DFT results

* ZrB (Cmcm): BEEF-vdW volume of the conventional unit cell (Z = 4) 108.1 Å³, volume per atom 13.51 Å³
* perovskite BaSnO3: PBEsol volume of the conventional unit cell 70.18 Å³, number of atoms in the cell 5, volume per atom 14.04 Å³
* PdNiGeSi (Pmm2): PBEsol volume of the conventional unit cell (Z = 1) 53.80 Å³, volume per atom 13.45 Å³
* B4S6Cl4 (P1): r2SCAN+D4 volume of the conventional unit cell 335.3 Å³, number of atoms in the cell 14, volume per atom 23.95 Å³
* W4GaAlC2 (P-6m2): CHGNet 0.3.0 (machine-learned potential) volume of the conventional unit cell 107.5 Å³, number of formula units Z 1
* Sn3Ta3C4Ge2 (P3m1): rev-vdW-DF2 volume of the conventional unit cell (12 atoms) 217.9 Å³, volume per atom 18.15 Å³
* LuPt2Ni2In4 (P63/mmc): PBE volume of the conventional unit cell 344.7 Å³, number of atoms in the cell 18
* MgCdZn3O5 (R3m): PBE volume of the conventional unit cell (hexagonal axes) 393.8 Å³, number of formula units Z 3
* LiH (Fm-3m): PBE volume of the conventional unit cell 64.34 Å³, number of atoms in the cell 8, volume per atom 8.043 Å³
* La4Ni3Si (Pmm2): r2SCAN volume of the conventional unit cell (8 atoms) 186.3 Å³
* GeInSbSe4 (R3m): PBE+D3(BJ) volume of the conventional unit cell (hexagonal axes, 21 atoms) 507.1 Å³
* NbMo7 (P4/mmm): r2SCAN volume of the conventional unit cell 127.1 Å³, number of formula units Z 1
* AgAuSn8 (C222): r2SCAN volume of the conventional unit cell 512.6 Å³, number of atoms in the cell 20, volume per atom 25.63 Å³
* ZnHgPb2O6 (R3): r2SCAN volume of the conventional unit cell (hexagonal axes) 398.3 Å³, number of atoms in the cell 30
* Sr7Ca2Mn3V2O20 (C2/m): r2SCAN+U volume of the conventional unit cell (Z = 2) 937.0 Å³
* NbAuIn (P63/mmc): r2SCAN volume of the conventional unit cell (6 atoms) 112.5 Å³, volume per atom 18.76 Å³